r2SCAN with the coupling to phonons predicts that Zr<sub>6</sub>N<sub>5</sub> (zirconium nitride) (space group C2/m) has an electronic specific heat coefficient γ calculated with r2SCAN of 15.04 mJ/(mol K²).